Calculated properties

Q: What does r²SCAN give for BaMg2Ti2O7 in Imm2 (remark: has imaginary modes)?
A: The phonon ω_min (imaginary modes negative) is -155 cm⁻¹, the phonon cutoff frequency is 796 cm⁻¹ and the highest zone-center longitudinal optical phonon frequency is 783 cm⁻¹.